When triclinic C$_8$H$_8$ClN$_3$O$_5$Ru (P-1) is calculated with r2SCAN+rVV10, the unit cell volume is 565.8 Å³ and the number of atoms in the cell is 52.